Calculated properties

Q: What does GW (G0W0 from r2SCAN) give for TiMoTe3F in P3m1, #156?
A: The energy separation between the spin-up and spin-down valence band maxima is 0.09 eV, the absolute energy difference between the majority- and minority-spin CBMs is 0.33 eV, the quasiparticle weight at the valence band maximum is 0.66 and the renormalisation factor Z at the conduction-band minimum is 0.69.